Computed values

## Ga4As3N (Pm-3m, cubic)
PBEsol results
unit-cell volume: 134.0 Å³
number of atoms in the cell: 8

## trigonal Se (P3221)
PBE+D3(BJ) results
conventional cell volume (3 atoms): 73.30 Å³